1. Sc$_5$Ge$_4$ in Pnma: r2SCAN √⟨v_F²⟩ 2.63 10⁵ m/s, unscreened plasma frequency along a 2.26 eV, Drude plasma frequency for E ∥ b 1.26 eV, unscreened plasma frequency along c 2.40 eV
2. NiRhSi$_4$ in R$\bar{3}$m: r2SCAN formation energy per atom -0.43 eV/atom
3. Ti$_2$RuPt in P4/mmm: r2SCAN formation energy per atom -0.82 eV/atom
4. Te$_3$SeO$_8$ in P$\bar{1}$, holes: r2SCAN with spin–orbit coupling thermoelectric power (TEP) at 300 K with doping of 1e+18 per cubic centimetre 670 μV/K, thermoelectric power (TEP) at 300 K with doping of 1e+19 per cubic centimetre 472 μV/K, thermoelectric power (TEP) at 300 K with doping of 1e+20 per cubic centimetre 275 μV/K, thermoelectric power (TEP) at 300 K with doping of 1e+21 per cubic centimetre 90 μV/K
5. AgIrS$_2$ in R3m: PBEsol calculated bandgap energy 0.23 eV
6. Ru$_2$O$_5$ in Cmmm: r2SCAN formation energy per atom -0.92 eV/atom
7. La$_8$Bi$_3$Te$_4$Se in R$\bar{3}$m: r2SCAN+rVV10 (remark: metallic, and in good metals electrons carry most of the heat) bulk/shear modulus ratio 1.90, v$_l$ 3.76 km s⁻¹, speed of sound (transverse waves) 2.09 km s⁻¹, mean sound velocity v$_m$ 2.32 km s⁻¹, Debye temperature 214 K, minimum phonon thermal conductivity 0.42 W/mK
8. Sc$_3$GaC in Pm$\bar{3}$m, holes: r2SCAN with spin–orbit coupling (remark: The undoped crystal's own electrons and holes change the coefficient by 10 μV/K or more up to 10²⁰ per cm³ at 300 K, up to 10²⁰ at 600 K and up to 10²¹ at 900 K, and the second set's often at heavier doping and lower temperature too. Those values, of which some even have their sign reversed, hang on the overlap, and on giving electrons and holes the same relaxation time. r2SCAN can close a real gap. HSE06 gives these bands no gap) thermoelectric power (TEP) at 900 K with doping of 1e+18 per cubic centimetre -10 μV/K, thermoelectric power (TEP) at 900 K with doping of 1e+19 per cubic centimetre -8 μV/K, thermoelectric power (TEP) at 900 K with doping of 1e+20 per cubic centimetre 10 μV/K, thermoelectric power (TEP) at 900 K with doping of 1e+21 per cubic centimetre 110 μV/K
9. Ca$_4$Ag$_3$Al in Pmm2: r2SCAN elastic stiffness C44 19.8 GPa, elastic stiffness C55 15.7 GPa, elastic stiffness C66 25.7 GPa
10. Na$_4$La$_2$Br$_9$ in P$\bar{3}$c1: r2SCAN+rVV10 La 5d PDOS per atom integrated over occupied states 1.7, La 4f PDOS per atom integrated over occupied states 0.2, centroid of the occupied La 4f PDOS (E$_{VBM}$ = 0) -2.71 eV, Br 4p PDOS per atom integrated over occupied states 5.5, centroid of the occupied Br 4p PDOS (E$_{VBM}$ = 0) -4.48 eV
11. Gd$_3$Si$_3$B in Imm2: r2SCAN formation energy per atom -0.72 eV/atom
12. Cd$_2$Si$_2$PSbAs$_2$ in C2: LDA min. optical phonon freq. at Γ (imag. as negative) 47.29 cm-1